r²SCAN predicts that Au5Zn8 with 5 of 10 Au atoms replaced by Pt and 2 of 16 Zn atoms by Sn (remark: it fails the test of stability) has a relative volume of formation of -2.82 %, a formation enthalpy of -0.322 eV/atom and an energy relative to competing phases of 0.060 eV/atom.